| formula | space group | theory | remark | result |
|---|---|---|---|---|
| Ti8WSb2 | Immm | r2SCAN | - | plasma frequency 1.67 eV; rms band velocity at the Fermi level 1.81 ×10⁵ m/s; ρ·λ 35.1 ×10⁻¹⁶ Ω m²; lowest Drude plasma frequency 1.09 eV; largest principal plasma frequency 1.95 eV; ρλ product along the best axis 28.1 ×10⁻¹⁶ Ω m² |
| beta-AuSe | - | r2SCAN+SOC | The undoped crystal's own electrons and holes change the coefficient by 10 μV/K or more up to 10²⁰ per cm³ at 300 K, up to 10²⁰ at 600 K and up to 10²⁰ at 900 K, and the second set's often at heavier doping and lower temperature too. Those values, of which some even have their sign reversed, hang on the overlap, and on giving electrons and holes the same relaxation time. r2SCAN can close a real gap. HSE06 gives these bands a gap of 0.15 eV | Seebeck coeff. (intrinsic, 3rd most conductive direction, 300 K) 103 μV/K; Seebeck coeff. (intrinsic, 3rd most conductive direction, 600 K) 81 μV/K; Seebeck coeff. (intrinsic, 3rd most conductive direction, 900 K) 57 μV/K |